Task: estimate the r²SCAN result for Al₂Si₂O₇ (space group C2/c).
Answer: maximum over directions of the r2SCAN lattice thermal conductivity (LTC) at 300 K 24.08 W/(m·K)